Calculated properties

DFT-PBEsol predicts that N3NbTa2 in P-6 (remark: without LO-TO splitting) has a maximum zone-center phonon frequency (no LO-TO splitting) of 689 cm-1.